- SrNiIrAs₂ in I4̄m2: r2SCAN DOS(EF) 0.56 per eV per atom
- WO3 in P-3: HSE06 computed E_gap 3.58 eV; vs measured: WO3 (phase not stated): band gap 2.8 eV (orthorhombic)
- LiScPtSi in F-43m: DSH computed E_gap 1.36 eV
- Y₂In₂AlSn₃ in Pmmm: r2SCAN ε1 at 633 nm -16, dielectric loss factor ε″ at 633 nm wavelength 24
- LuAuIn in P6̄2m: r2SCAN electric field gradient Vzz at Lu -8.18 ×10²¹ V/m², asymmetry parameter of the electric field gradient at Lu 0.82, size of the Lu NMR quadrupolar coupling CQ 690 MHz, position of the highest-frequency peak in the lutetium NQR spectrum 137 MHz, electric field gradient Vzz at In -6.61 ×10²¹ V/m², asymmetry parameter of the electric field gradient at In 0.63
- Mg₄Fe₈(PO₄)(SO₄)₇F₈ in P1: r2SCAN+U average volume per atom 12.1 A^3/atom
- Ba₂Ru₂As₂N in C2/m: r2SCAN C46 5.9 GPa
- amorphous SiO2, Sc on Si's site, mean over sites: HSE06 (remark: this method failed its lab check; a learned potential made the glass; HSE06 spreads holes too much in silica) E(0/-) - E_VBM 2.03 eV, E_CBM - E(0/-) 5.46 eV
- Ba₂EuO₄ in I4/mmm: r2SCAN electron occupation of the 2p subshell per oxygen atom 5.0, centroid of the occupied O 2p PDOS (EF = 0) -1.76 eV
- BaCaSn₂ in Cmcm: r2SCAN electron occupation of the 5p subshell per barium atom 6.0, centroid of the occupied Ba 5p PDOS (EF = 0) -14.01 eV, electron occupation of the 5s subshell per tin atom 1.6, centroid of the occupied Sn 5s PDOS (EF = 0) -7.17 eV, electron occupation of the 5p subshell per tin atom 3.6, centroid of the occupied Sn 5p PDOS (EF = 0) -1.91 eV
- CuAl₂Se₃S in P1: r2SCAN Cu magnetic moment 0.32 Bohr magnetons, S magnetic moment 0.06 Bohr magnetons
- Hf3ZrCN3 in Pm-3m: HSE06 softest optical mode frequency at q = 0 (negative if unstable) 155.2 cm^-1
- InTeS in P21/c: r2SCAN+rVV10 average volume per atom 27.6 A^3/atom
- Ba3Au2Bi4 in C2/m: r2SCAN+rVV10 ratio of absorption cross-section to particle volume for a small sphere suspended in water at wavelengths of 400 to 700 nm 16 μm²/μm³, ratio of absorption cross-section to particle volume for a small sphere suspended in water at wavelengths of 700 to 1350 nm 5.0 μm²/μm³
- La₆Au₅Ge in Immm: r2SCAN ⟨q_Bader⟩(La) 1.48 e, ⟨q_Bader⟩(Au) -1.44 e, ⟨q_Bader⟩(Ge) -1.63 e
- NbV5Cr6 in Immm: r2SCAN Nb 4d partial density of states at the Fermi level per eV per Nb atom 0.70, V 3d partial density of states at the Fermi level per eV per V atom 0.96, Cr 3d partial density of states at the Fermi level per eV per Cr atom 0.73